ZrTiS4 (P2/c, no. 13) by GGA-PBEsol => unit-cell volume 251.0 Å³, number of formula units Z 2
LuPd5Al2 (I4/mmm) by GGA-PBEsol => unit-cell volume (16 atoms) 242.3 Å³
wurtzite AlN (P63mc) by CHGNet 0.3.0+D3(BJ) (machine-learned potential) => unit-cell volume (4 atoms) 41.57 Å³
Ti3AlO6 (R3) by GGA-PBEsol => unit-cell volume (hexagonal axes, Z = 3) 294.8 Å³
L12 Mn3Ir (Pm-3m) by LAK => unit-cell volume (4 atoms) 60.24 Å³
Sc2TeSe2 (Immm, no. 71) by HSE => unit-cell volume (10 atoms) 270.1 Å³
RbTlBr4 (P21/c) by GGA-PBEsol => unit-cell volume (12 atoms) 437.3 Å³
Nd2Te3 (Pnma, no. 62) by rev-vdW-DF2 => unit-cell volume (20 atoms) 644.8 Å³
AgHg2InTe4 (I-42m) by GGA-PBEsol => unit-cell volume (16 atoms) 539.9 Å³
C36H30O6 (P-1, no. 2) by rVV10 (remark: doubtful: the cell isn't fully relaxed) => unit-cell volume (72 atoms) 665.5 Å³
RhIn2 (I4/mcm, no. 140) by PET-MAD-S 1.6 (machine-learned potential) (remark: doubtful) => unit-cell volume 253.2 Å³, number of formula units Z 4
Ti2N2O (Cmc2_1, no. 36) by MACE-MPA-0+D3(BJ) (machine-learned potential) => unit-cell volume (Z = 4) 319.7 Å³, volume per atom 15.99 Å³
TiPdSi2 (Pmc2_1, no. 26) by GGA-PBEsol => unit-cell volume (8 atoms) 116.2 Å³
IrNi3Si8 (Cmmm, no. 65) by MACE-MPA-0 (machine-learned potential) => unit-cell volume 335.9 Å³, number of formula units Z 2, volume per atom 14.00 Å³
TaPtS2Se2 (Cm, no. 8) by BEEF-vdW => unit-cell volume 276.4 Å³, number of atoms in the cell 12
Ca2YOsO6 (P2_1/c, no. 14) by r²SCAN => unit-cell volume 256.6 Å³, number of atoms in the cell 20
SrBi2O6 (P-31m, no. 162) by MACE-MPA-0+D3(BJ) (machine-learned potential) => unit-cell volume (Z = 1) 146.6 Å³, volume per atom 16.29 Å³
YNi2Ge (P6_3/mmc, no. 194) by SevenNet-0 (machine-learned potential) => unit-cell volume 129.7 Å³, number of atoms in the cell 8
Ca2Zn3O5 (R-3m, no. 166) by GGA-PBEsol => unit-cell volume (hexagonal axes, Z = 3) 333.7 Å³
TaNb4 (C2/m, no. 12) by GGA-PBEsol => unit-cell volume 175.4 Å³, number of formula units Z 2
AgInSe2 (P2_1, no. 4) by r²SCAN => unit-cell volume (16 atoms) 452.1 Å³, volume per atom 28.26 Å³
SiGeC4N8 (P-43m, no. 215) by TPSS => unit-cell volume 314.6 Å³, number of formula units Z 1, volume per atom 22.47 Å³
Mg2PtAg3O6 (C2/m, no. 12) by MACE-MPA-0 (machine-learned potential) => unit-cell volume 312.4 Å³, number of formula units Z 2
WMoRhPt (Pmmm, no. 47) by DFT-LDA => unit-cell volume (Z = 1) 57.46 Å³